Simulation summary

BEEF-vdW predicts that orthorhombic Cr-Ru-Zn-Ga compound CrRu2ZnGa (Pmmn, no. 59) (remark: another spin order may be lower) has a total magnetic moment of 1.15 μB per formula unit. r2SCAN+rVV10 predicts that hexagonal potassium strontium phosphide K2SrP6 (P6/mmm, no. 191) has a total spin moment of 0.00 μB/formula unit. r²SCAN gives monoclinic EuSn(AsO4)2 (C2/m, no. 12) a magnetic moment of 0.00 μB per formula unit. r²SCAN gives rhombohedral strontium yttrium sulfide SrYS2 (R-3m, no. 166) a magnetic moment of 0.00 μB/formula unit. GGA-PBE gives tetragonal Co-Fe compound CoFe3 (P4/mmm, no. 123) a net magnetic moment of 9.41 μB per formula unit. r²SCAN predicts that hexagonal hafnium molybdenum phosphide HfMoP (P-62m, no. 189) has a net magnetic moment of 0.00 μB/formula unit. r²SCAN gives orthorhombic Cu-Pb-Sn compound Cu6PbSn (Pmm2, no. 25) a total moment μ_tot of 0.00 μB per formula unit. r2SCAN+rVV10 predicts that orthorhombic Co3SbAs2 (Pnma, no. 62) has a net magnetic moment of 1.13 μB/formula unit. GGA-PBEsol gives tetragonal Eu2Rh2Al8SiGe3 (I4mm, no. 107) (remark: another spin order may be lower) a net magnetic moment of 13.66 μB/formula unit. LAK gives tetragonal Mn-Fe-Ni compound MnFeNi6 (P4/mmm, no. 123) a magnetic moment of 11.22 μB/formula unit. r²SCAN predicts that monoclinic calcium iron oxide Ca4Fe9O17 (C2, no. 5) has a magnetic moment per formula unit of 14.01 μB. HSEsol gives niobium trisulfide-I a net moment per formula unit of 0.00 μB. HSE06 gives monoclinic Cu2Co2TeO6 (C2/m, no. 12) (remark: another spin order may be lower) a net moment m per formula unit of 6.00 Bohr magnetons. GGA-PBEsol predicts that Fe2Co3Pt2Ni (Pmm2) (remark: another spin order may be lower) has a total spin moment per formula unit of 12.19 μB. r2SCAN+rVV10 gives Ac4PoTe5 (Pmc21) a total magnetic moment per formula unit of 0.00 μB. HSE06+D3 gives trigonal Rh(CO2)(CO3) (P3, no. 143) a magnetic moment of 0.00 μB per formula unit. PBE+U predicts that tetragonal Eu2CoSi2O7 (P-42_1m, no. 113) has a total moment μ_tot of 11.00 μB per formula unit. GGA-PBE gives Sr3VO4F (I4/mcm) a net magnetic moment of 2.00 μB/formula unit. r²SCAN gives tetragonal ruthenium niobium oxide Ru4Nb10O7 (P4/mmm, no. 123) a total magnetic moment of 0.00 μB per formula unit. r²SCAN gives rhombohedral Hf-Os-Al compound Hf2Os3Al (R-3m, no. 166) a net magnetic moment of 1.43 μB/formula unit. r²SCAN gives beta-MgPd3 (Pm-3m, no. 221) a magnetic moment of 0.00 μB/formula unit. v2-sregTM predicts that Cs2RhCl2Br4 (I4/mmm) (remark: another spin order may be lower) has a net moment per formula unit of 0.98 μB. PBEsol+SOC predicts that cubic Pd-Co-Ag compound PdCo4Ag (F-43m, no. 216) (remark: another spin order may be lower) has a total magnetic moment of 7.33 μB/formula unit. r²SCAN gives rhombohedral lithium cobalt fluoride Li5CoF8 (R-3m, no. 166) a net magnetic moment of 0.00 μB/formula unit.